r²SCAN+rVV10 gives Bi12Rh4La [Im-3] an imaginary dielectric function ε_2 (interband only) at 0.5 eV of 52, an imaginary dielectric function ε_2 (interband only) at 0.75 eV of 31, an imaginary dielectric function ε_2 (interband only) at 1 eV of 42, an imaginary dielectric function ε_2 (interband only) at 1.25 eV of 48, an imaginary dielectric function ε_2 (interband only) at 1.5 eV of 37 and an imaginary dielectric function ε_2 (interband only) at 2 eV of 33. r2SCAN predicts that Al3Ni2Mg2 [C2/m] has an imaginary dielectric function ε_2 (interband only) at 3 eV of 18 and an imaginary dielectric function ε_2 (interband only) at 5 eV of 5.9.